Calculated properties

According to r2SCAN, Ca₆In₂O in No. 225 has an ε2^inter(0.5 eV) of 5.1, an ε2^inter(0.75 eV) of 3.6, an ε2^inter(1 eV) of 6.5, an ε2^inter(1.25 eV) of 9.7, an ε2^inter(1.5 eV) of 15 and an ε2^inter(2 eV) of 16.

According to r2SCAN, Y₂Ni₃AuSn₄ in No. 115 has an ε2^inter(3 eV) of 12 and an ε2^inter(5 eV) of 8.9.